Calculated properties

| crystal | symmetry | method | result |
|---|---|---|---|
| Br$_4$LaRa | C2/c | r2SCAN+rVV10 | principal component of the electric field gradient at the radium site 13.6 ×10²¹ V/m²; EFG asymmetry parameter η at the Ra site 0.41; principal component of the electric field gradient at the lanthanum site -7.96 ×10²¹ V/m²; EFG asymmetry parameter η at the La site 0.06; magnitude of the La quadrupole coupling constant 39.6 MHz; highest-frequency La NQR line 8.49 MHz |
| CaPt2Ge2 | P4/nmm | r²SCAN | principal component of the electric field gradient at the calcium site 0.75 ×10²¹ V/m²; EFG asymmetry parameter η at the Ca site 0.00; magnitude of the Ca quadrupole coupling constant 0.741 MHz; highest-frequency Ca NQR line 0.159 MHz |
| Hg$_4$Ni | Im$\bar{3}$m | r²SCAN | principal component of the electric field gradient at the nickel site 0.00 ×10²¹ V/m² |
| B$_6$CrMg$_2$ | Pbam | r²SCAN | principal component of the electric field gradient at the chromium site -2.43 ×10²¹ V/m²; EFG asymmetry parameter η at the Cr site 0.52; magnitude of the Cr quadrupole coupling constant 8.82 MHz; highest-frequency Cr NQR line 4.61 MHz |
| As$_4$Ir$_3$La$_2$Pt | P$\bar{4}$m2 | r²SCAN | principal component of the electric field gradient at the lanthanum site 1.15 ×10²¹ V/m²; EFG asymmetry parameter η at the La site 0.82; magnitude of the La quadrupole coupling constant 5.73 MHz; highest-frequency La NQR line 1.14 MHz |
| KDy(SO$_4$)$_2$·H$_2$O | P2$_1$/c | r²SCAN | principal component of the electric field gradient at the potassium site -0.98 ×10²¹ V/m²; EFG asymmetry parameter η at the K site 0.85; magnitude of the K quadrupole coupling constant 1.42 MHz; highest-frequency K NQR line 0.792 MHz |
| CaNi2Cu | R3m | r²SCAN | principal component of the electric field gradient at the calcium site -3.83 ×10²¹ V/m²; EFG asymmetry parameter η at the Ca site 0.00; magnitude of the Ca quadrupole coupling constant 3.78 MHz; highest-frequency Ca NQR line 0.809 MHz; principal component of the electric field gradient at the copper site 5.56 ×10²¹ V/m²; EFG asymmetry parameter η at the Cu site 0.00 |
| C$_{10}$H$_{24}$AlN$_3$ | P$\bar{1}$ | r2SCAN+rVV10 | principal component of the electric field gradient at the aluminum site 4.92 ×10²¹ V/m²; EFG asymmetry parameter η at the Al site 0.46; magnitude of the Al quadrupole coupling constant 17.4 MHz; highest-frequency Al NQR line 5.03 MHz |
| B$_2$GdO$_6$Sc | R$\bar{3}$ | r²SCAN | principal component of the electric field gradient at the oxygen site -5.47 ×10²¹ V/m²; EFG asymmetry parameter η at the O site 0.92; magnitude of the O quadrupole coupling constant 3.38 MHz; highest-frequency O NQR line 0.907 MHz |
| AuSbSe3 | C2/m | r2SCAN+rVV10 | principal component of the electric field gradient at the antimony site -13.7 ×10²¹ V/m²; EFG asymmetry parameter η at the Sb site 0.64; magnitude of the Sb quadrupole coupling constant 180 MHz; highest-frequency Sb NQR line 50.5 MHz |
| BaIn$_2$Pt$_2$ | I4/mmm | r²SCAN | principal component of the electric field gradient at the barium site -9.00 ×10²¹ V/m²; EFG asymmetry parameter η at the Ba site 0.00; magnitude of the Ba quadrupole coupling constant 51.4 MHz; highest-frequency Ba NQR line 25.7 MHz; principal component of the electric field gradient at the indium site 3.20 ×10²¹ V/m²; EFG asymmetry parameter η at the In site 0.00 |
| BaAuGe | P63/mmc | r²SCAN | principal component of the electric field gradient at the barium site -9.24 ×10²¹ V/m²; EFG asymmetry parameter η at the Ba site 0.00; magnitude of the Ba quadrupole coupling constant 52.7 MHz; highest-frequency Ba NQR line 26.4 MHz; principal component of the electric field gradient at the germanium site -6.78 ×10²¹ V/m²; EFG asymmetry parameter η at the Ge site 0.00 |